| Crystal | Symmetry | Theory | Remark | Result |
|---|---|---|---|---|
| B2 HoRh | - | r2SCAN+D4 | 4f moments left out | total spin moment per formula unit 0.00 μB |
| LaNi$_5$Ge$_2$ | Immm | r2SCAN | - | net moment 0.00 μB/formula unit |
| La$_3$MnFeSb$_3$O$_{14}$ | R-3m | HSE06 | another spin order may be lower | total magnetic moment 9.00 μB/formula unit |
| BaRh3Si2 | P6/mmm | PBEsol | - | magnetic moment per formula unit 0.00 μB |
| NH4In2I3 | P-42m | rev-vdW-DF2 | - | magnetic moment per formula unit 0.00 μB |
| Be8Ge8SbAs3P12 | C2 | r2SCANh | - | net magnetic moment per formula unit 0.00 μB |
| Fe23O32 | P-4m2 | r2SCAN+U | - | magnetic moment 50.00 μB per formula unit |
| HfIrPd2 | P4/mmm | r2SCAN | - | net moment 0.00 μB/formula unit |
| SrLa$_3$Co$_8$P$_8$ | P4/mmm | r2SCAN | - | net magnetic moment 5.29 μB per formula unit |
| LiTi2B5C | Amm2 | r2SCAN | - | magnetic moment per formula unit 0.00 μB |
| FePdNi | Imm2 | WC | - | magnetic moment 3.71 μB per formula unit |
| LiRuAl$_2$ | Fm-3m | PBE | - | net magnetic moment 0.00 μB per formula unit |
| lanthanum yttriate | Ibca | HSE06 | - | magnetic moment 0.00 μB per formula unit |
| β-palladium monohydride | - | PBE | - | magnetic moment per formula unit 0.00 μB |
| vanadium(IV) oxide | Cmcm | r2SCAN-L | other calculations of this phase find no net moment | magnetic moment 1.00 μB/formula unit |
| MnRuCo$_2$Si$_2$ | P-3m1 | PBEsol | another spin order may be lower | total spin moment 5.00 μB per formula unit |
| Fr$_2$RhF$_5$ | P4/mmm | r2SCAN | - | total spin moment per formula unit 0.00 μB |
| Co$_5$AgNi$_4$ | P3m1 | r2SCAN+rVV10 | another spin order may be lower | total magnetic moment 12.01 μB per formula unit |
| Bi$_2$CuCoO$_6$ | P-1 | r2SCAN+U+rVV10 | the magnetic order is undecided | net magnetic moment per formula unit 0.00 μB |
| Co2B2O5 | P-1 | r2SCAN+U | - | total spin moment per formula unit 0.00 μB |
| Cu2ZnGa2S5 | C2 | r2SCAN | - | total magnetic moment 0.00 μB per formula unit |
| CrMn$_2$Pt | Fm-3m | MS-B86bl | doubtful; another spin order may be lower | total spin moment per formula unit 5.15 μB |
| YGa15As12P4 | R3m | r2SCANh | - | magnetic moment 0.00 μB/formula unit |
| SrYRh$_2$ | Pmmn | PBEsol | - | net moment 0.00 μB/formula unit |
| Li$_2$MnFe$_2$O$_5$ | C2 | r2SCAN | - | magnetic moment 0.00 μB per formula unit |
| YMg$_2$Cd | F-43m | PBEsol | - | total spin moment per formula unit 0.00 μB |
| L12 CrPt$_3$ | - | r2SCAN+rVV10 | the magnetic order is undecided | magnetic moment 2.9 μB per formula unit |
| VCd3 | Pm-3m | r2SCAN | another spin order may be lower | magnetic moment per formula unit 3.03 μB |
| dibarium ferrite | C2/c | r2SCAN | - | magnetic moment 0.00 μB/formula unit |
| NiAu$_4$S$_3$ | C2 | r2SCAN+rVV10 | - | net magnetic moment 0.00 μB per formula unit |
| Na2ZnInF8 | P2/m | r2SCAN | - | total spin moment per formula unit 0.00 μB |
| BaSiF6 | F-43m | PBE0 | - | total magnetic moment 0.00 μB per formula unit |